Calculated properties

formula; space group; system; method; remark; total magnetic moment in charge state +2 [Bohr magnetons]
ordered Hf0.5Zr0.5O2; Pc; Hf vacancy defect adjacent to a H interstitial, atomically ordered alloy; DFT-HSE06; "the host may rearrange around v_Hf–H_i(+2); a lower state of v_Hf–H_i(+2) may be missing"; 1